Compound & Space group & Method & Result \\
\hline
Fe$_3$Al$_3$Si$_2$ & P$\bar{1}$, #2 & DFT-r2SCAN & volume of the unit cell 199.5 Å³; number of atoms in the cell 16 \\
Cu2O3 & Fdd2 & DFT-PBEsol & volume of the unit cell (40 atoms) 389.8 Å³ \\
HfPtSi & F$\bar{4}$3m, #216 & PET-OMAD-S (machine-learned potential) & volume of the unit cell 220.4 Å³; number of formula units Z 4 \\
LaNiP & P6$_3$/mmc, #194 & DFT-r2SCAN & volume of the unit cell 114.8 Å³; number of atoms in the cell 6 \\
calcite lutetium borate & R$\bar{3}$c, #167 & DFT-PBEsol & volume of the unit cell (hexagonal axes) 337.2 Å³; number of formula units Z 6 \\
ordered PtS$_{0.75}$SeTe$_{0.25}$ & P3m1, #156 & DFT (LDA) & volume of the unit cell 232.1 Å³; number of atoms in the cell 12; volume per atom 19.34 Å³ \\
Y4As3Sb & Cmmm & r2SCAN+SOC & volume of the unit cell 415.4 Å³; number of formula units Z 2 \\
LaCu$_2$InO$_4$ & C2/m, #12 & SevenNet-l3i5 (machine-learned potential) & volume of the unit cell (Z = 2) 259.7 Å³ \\